{"formula": "orthorhombic LuSCl", "sg": "Pmmn", "case": "orbitals: Cl Lu S", "xc": "r2SCAN+rVV10", "layer exfoliation energy [meV Å⁻²]": 14.5, "Cl s-projected share of the highest occupied states of the isolated monolayer [%]": 0.0, "Cl p contribution to the monolayer valence band maximum [%]": 10, "Lu s-projected share of the highest occupied states of the isolated monolayer [%]": 0.0, "Lu d-orbital contribution to the VBM of an isolated layer [%]": 6, "share of Lu f at the top of a free layer's filled states [%]": 3}